Simulation summary

Formula & Space group & Case & Theory & Remark & Result \\
\hline
AgCuO2 & P21/c & - & DFT (r2SCAN) & doubtful: two programs disagree under PBEsol & a 5.827 Å \\
lithium hydroselenide & Ama2, orthorhombic & - & DFT (r2SCAN) & - & a 6.378 Å; unit-cell parameter b 5.942 Å; cell length c 5.805 Å; density ρ 2.624 g/cm3; average nearest-neighbor distance 1.849 Å \\
ZnAlPSe & R3m, rhombohedral & - & DFT (r2SCAN) & - & a 3.924 Å; cell length c 19.34 Å; density ρ 3.909 g/cm3; average nearest-neighbor distance 2.371 Å \\
GeBi₄S₇ & Cm, monoclinic & - & r2SCAN+rVV10 & - & a 13.10 Å; unit-cell parameter b 3.954 Å; cell length c 11.89 Å \\
silver mercury aluminum selenide AgHg₂AlSe₄ & I4̄2m, tetragonal & Ga_Hg defect, site fraction 1/8 & DFT (r2SCAN) & - & a 6.097 Å; cell length c 11.55 Å; average distance from the dopant site to its 4 nearest neighbors 2.467 Å; relative change in mean atomic volume -0.587 % \\
niobium ruthenium carbide NbRuC & P4/nmm, tetragonal & - & DFT (r2SCAN) & - & a 3.092 Å; cell length c 7.699 Å; density ρ 9.294 g/cm3; average nearest-neighbor distance 2.074 Å; C–neighbour distance averaged over the 6 closest atoms 2.164 Å \\
MoSiGe & P3212 & - & hybrid DFT (HSE06) & - & a 4.674 Å; cell length c 6.653 Å; density ρ 7.785 g/cm3; average nearest-neighbor distance 2.590 Å; minimum distance from Si to its nearest neighbors 2.590 Å; longest Si bond length in the first coordination shell 2.710 Å \\
potassium indium bromide K₄InBr₅ & I4/m, tetragonal & - & DFT (r2SCAN) & - & a 10.46 Å; cell length c 6.610 Å \\